Calculated properties

r2SCAN predicts that the Si 2p XPS peak of CdCu2SiSe2S2 (C2) (reference: silicon, in space group 227) has a binding energy from the valence band top of 100.96 eV, a binding energy shift of 2.17 eV, an initial state part of the shift of 1.97 eV and a screening part of the shift of 0.20 eV.

r2SCAN+U predicts that the P 2p3/2 XPS peak of FePO4 (Cmcm) has a binding energy from the valence band top of 132.64 eV.

HSE06 gives the S 2p3/2 XPS peak of stibnite Sb2S3 a binding energy from the valence band top of 160.33 eV.

HSE06 gives the Ge 3d5/2 XPS peak of type-II clathrate Ge a binding energy from the valence band top of 27.89 eV.